Computed values

ZrPd₉Bi₂ (space group P4/mmm, No. 123)
functional: r2SCAN meta-GGA
Bi 6p electron count per atom (filled states): 3.0
centre of gravity of the occupied Bi 6p states with respect to the Fermi energy: -4.56 eV

YbNiB4 (space group Pbam)
functional: r2SCAN meta-GGA
Yb 5d electron count per atom (filled states): 2.0
centre of gravity of the occupied Yb 5d states with respect to the Fermi energy: -5.28 eV
Yb 4f electron count per atom (filled states): 13.5
centre of gravity of the occupied Yb 4f states with respect to the Fermi energy: -0.84 eV
Ni 3d electron count per atom (filled states): 8.6
centre of gravity of the occupied Ni 3d states with respect to the Fermi energy: -2.91 eV

Mg3Cd (space group P63/mmc)
functional: r2SCAN meta-GGA
rigidity modulus: 25.7 GPa
Young's modulus: 64.9 GPa
negative ratio of transverse to axial strain: 0.26
density ρ: 3.60 g cm⁻³
incompressibility K: 45.7 GPa
universal anisotropy index A^U: 0.17

Zr₄CN₃ (space group P-3m1, No. 164)
functional: PET-OMat-S (machine-learned potential)
ΔH_f: -1.5 eV atom⁻¹

Sr₃Cu₂FeO₉ (space group P-3m1, No. 164)
functional: r2SCAN meta-GGA
C11: 264 GPa
C12: 103 GPa
C13: 88.6 GPa
C33: 247 GPa
C44: 71.0 GPa
C14: 10.3 GPa

Na3LiAg4F8 (space group C2/m)
functional: r2SCAN meta-GGA
E_hull: 26 meV atom⁻¹
cohesion energy: 3.51 eV atom⁻¹
density ρ: 5.37 g cm⁻³

FeRhCo₂ (space group P4/mmm, No. 123)
functional: WC
near-Fermi-level density of states (DOS, window half-width ≈ 0.2 eV): 1.346 states/eV per atom
Fermi-surface average of v_F: 2.772 10⁵ m/s
degree of spin polarisation around E_F: -32.72 %
largest atomic spin magnetic moment: 2.716 μB

Pd₄In₃Sn (space group Im-3m, No. 229)
functional: r2SCAN meta-GGA
absorption cross section per particle volume (C_abs/V) for a small sphere immersed in water, 400 to 700 nm: 26 μm²/μm³
absorption cross section per particle volume (C_abs/V) for a small sphere immersed in water, 700 to 1350 nm: 4.7 μm²/μm³

Cu2HfTe3 (space group C2/m), F on Te's site, site 4i at 0.42 0 0.64
functional: HSE06 hybrid DFT
charge-state transition level (+/0) referenced to the VBM: 0.49 eV
charge-state transition level (+/0) under the CBM: 0.06 eV

AgBiGe₂O₆ (space group C2/c, No. 15)
functional: r2SCAN shifted to the HSE06 gap
direct absorption onset at α = 1 μm⁻¹: 3.96 eV
computed offset of the absorption onset above the band gap: 0.17 eV
direct absorption onset at α = 10 μm⁻¹: 4.42 eV
optical absorption coefficient for vertical transitions at a wavelength of 589 nm: 0.00 per μm
ideal solar cell efficiency η (thickness L = 0.5 μm, direct absorption): 0.0 %

MgMo3S4 (space group P-1), Cl on S's site, site 2i at 0.21 0.67 0.2
functional: r2SCAN with HSE06 band edges
N_unpaired (q = +1): 0.00
N_unpaired (q = 0): 1

CsTiP₂O₇ (space group P2₁/c, No. 14)
functional: r2SCAN+U
spin splitting between the valence band edges: 2.48 eV
opposite-spin CBM relative to the overall CBM: 0.66 eV

Hf2ZrRh3 (space group P-3m1)
functional: r2SCAN meta-GGA
volume: 17 Å³/atom

YSc₂InN (space group P4/mmm, No. 123)
functional: HSE12
remark: without LO-TO splitting
highest-frequency Γ mode without LO–TO splitting: 481 cm-1

melt-quenched amorphous ZnSnO₃, C_O, site average
functional: HSE06 hybrid DFT
remark: this method failed its lab check; a learned potential made the glass; often metastable
charge-state transition level (0/2-) referenced to the VBM: 2.88 eV
charge-state transition level (0/2-) under the CBM: -0.38 eV

TiTa2Nb2 (space group C2/m)
functional: DFT (PBEsol)
volume: 17 Å³/atom